Calculated properties

| Formula | Theory | Remark | Threshold shift [V] | Added thickness [Å] | Energy per cation from its crystalline oxide [eV] |
|---|---|---|---|---|---|
| amorphous SiO2/HfO2 with an oxide layer of 50% Dy and 50% Mg | r2SCAN meta-GGA | a learned potential made the glass | -0.388 | 2.02 | 0.028 |
| amorphous-SiO2/mostly crystalline HfO2 interface with a layer of thorium oxide | r2SCAN meta-GGA | a learned potential made the glass | -0.469 | 3.160 | 0.576 |